Calculated properties

Ag₂CoSnS₄ in I4̄, no. 82 by DFT (PBEsol) → volume of the unit cell 342.8 Å³, number of atoms in the cell 16
NaMnC₄Sb in Cmcm, no. 63 by r2SCAN+rVV10 → volume of the unit cell (Z = 4) 448.3 Å³
Cd₆S₅Se in P3m1, no. 156 by PET-MAD-S 1.6 (machine-learned potential) → volume of the unit cell 310.8 Å³, number of atoms in the cell 12, volume per atom 25.90 Å³
YZnGe₂ in I4/mmm, no. 139 by DFT (r2SCAN) → volume of the unit cell 311.2 Å³, number of atoms in the cell 16, volume per atom 19.45 Å³
Cu₂Ag in Fd3̄m, no. 227 by PET-OMat-S (machine-learned potential) → volume of the unit cell 335.1 Å³, number of atoms in the cell 24
Cu₂CdGeS₂Se₂ in Fmm2, no. 42 by DFT (r2SCAN) → volume of the unit cell (32 atoms) 683.8 Å³, volume per atom 21.37 Å³
MgZnO₂ in P4̄m2, no. 115 by MACE-MPA-0 (machine-learned potential) → volume of the unit cell 49.03 Å³, number of formula units Z 1
C₁₅H₁₄O₂ in P1̄, no. 2 by r2SCAN+rVV10 → volume of the unit cell (Z = 2) 559.9 Å³
Sc₅NiPb₃ in P6₃/mcm, no. 193 by DFT (r2SCAN) → volume of the unit cell (Z = 2) 402.1 Å³, volume per atom 22.34 Å³
KBeAs in Pnma by hybrid DFT (HSE06) → volume of the unit cell 295.0 Å³, number of atoms in the cell 12
CdSnSbP in Cc, no. 9 by r2SCAN+rVV10 → volume of the unit cell (Z = 4) 470.7 Å³
Cu₆Sn in R3̄m, no. 166 by SOGGA → volume of the unit cell (hexagonal axes) 266.2 Å³, number of formula units Z 3
Li₂Pb₂Se₃ in C2/m, no. 12 by hybrid DFT (HSE06) → volume of the unit cell 367.6 Å³, number of atoms in the cell 14
Bi₄Se₃SCl₄ in Pm, no. 6 by PBE+D3(BJ) → volume of the unit cell 325.2 Å³, number of formula units Z 1, volume per atom 27.10 Å³
TiMo2 in P21/m by DFT (PBEsol) → volume of the unit cell 92.33 Å³, number of atoms in the cell 6
C₈H₁₂S₄ in P1̄, no. 2 by HSE06+D3 → volume of the unit cell 273.9 Å³, number of atoms in the cell 24
SiSn in C2/c, no. 15 by RPBE → volume of the unit cell 453.3 Å³, number of formula units Z 8, volume per atom 28.33 Å³
ZrTi₃O₈ in P4̄m2, no. 115 by DFT (r2SCAN) → volume of the unit cell 146.1 Å³, number of formula units Z 1
TaNbN₂ in Imm2, no. 44 by DFT (PBEsol) → volume of the unit cell 85.05 Å³, number of formula units Z 2
ReVS₂Se₂ in P6̄m2, no. 187 by PBE+D3(BJ) → volume of the unit cell 102.3 Å³, number of atoms in the cell 6
RbCu₄Se₃ in P4/mmm, no. 123 by DFT (r2SCAN) → volume of the unit cell 160.9 Å³, number of formula units Z 1
PdNiSn in P4₂/mmc, no. 131 by DFT (PBEsol) → volume of the unit cell (6 atoms) 100.7 Å³
Y₃SiC in Pm3̄m, no. 221 by DFT (LDA) → volume of the unit cell 104.0 Å³, number of atoms in the cell 5
Nb₈In in Fmmm, no. 69 by SevenNet-l3i5 (machine-learned potential) → volume of the unit cell 675.0 Å³, number of formula units Z 4, volume per atom 18.75 Å³
BaSrZnAs₂ in Cmc2₁, no. 36 by rev-vdW-DF2 → volume of the unit cell (20 atoms) 579.2 Å³
γ-TaON by DFT (r2SCAN) → volume of the unit cell 323.0 Å³, number of formula units Z 8, volume per atom 13.46 Å³
In4P2NSb in P3m1 by hybrid DFT (HSE06) → volume of the unit cell (Z = 1) 199.9 Å³
MgLuYAl in F4̄3m, no. 216 by hybrid DFT (HSE06) → volume of the unit cell (16 atoms) 386.1 Å³, volume per atom 24.13 Å³
WNi₈ in I4/mmm, no. 139 by MACE-MPA-0 (machine-learned potential) → volume of the unit cell (18 atoms) 204.8 Å³
TlGa3 in Pmmn by DFT (r2SCAN) → volume of the unit cell (Z = 2) 178.5 Å³
Sn₉Si₇ in Pm, no. 6 by PET-MAD-S 1.6 (machine-learned potential) → volume of the unit cell 451.3 Å³, number of atoms in the cell 16
Li2Pb5 in P4/mbm by PET-OMAD-S (machine-learned potential) → volume of the unit cell (Z = 2) 373.7 Å³